crystal & space group & theory & remark & result \\
\hline
AlBr$_3$CaTe & P3m1, #156 & r2SCAN+D3 & - & conventional cell volume 194.0 Å³; number of atoms in the cell 6; volume per atom 32.34 Å³ \\
Co$_4$GdSi$_3$Zn & P4/mmm, #123 & r²SCAN & - & cell volume 116.1 Å³; number of formula units Z 1; volume per atom 12.90 Å³ \\
Mg$_2$V$_2$Zr & I4/mmm, #139 & PBEsol & not the ground state; doubtful & unit cell volume (10 atoms) 177.2 Å³; volume per atom 17.72 Å³ \\
indium monofluoride & Pnma, #62 & r2SCAN+rVV10 & - & unit cell volume (8 atoms) 151.0 Å³ \\